compound	functional	work of separation [J/m²]	shortest distance across [Å]	interface dipole [eV]
Pnnm FeSe2(101) on F-43m ZnSe(110)	r2SCAN+rVV10	0.51	2.54	-0.28